First-principles data

- Nb3Te (space group Pm-3n), (110) surface, ending in half a plane of Te over Nb: r2SCAN meta-GGA electron work function 3.91 eV
- orthorhombic Lu3AlO6 (space group No. 36): r2SCAN, with faces that a learned potential relaxed and DFT didn't nanoparticle formation energy ΔE_f at a size of 5 nm, using slab models relaxed only with a machine-learned interatomic potential -3.556 eV per atom
- monoclinic KS3 (space group No. 14): HSE06 hybrid DFT ion-clamped dielectric constant 3.87, refractive index 1.97, refractive index anisotropy (Δn) 0.240, R (below E_g) 0.106, α_el 12.4 Å³ per formula unit
- monoclinic Ba2GeBr6 (space group No. 14): r2SCAN+rVV10 absolute value of the nuclear quadrupole coupling constant of germanium 11.1 MHz, position of the highest-frequency peak in the germanium NQR spectrum 1.69 MHz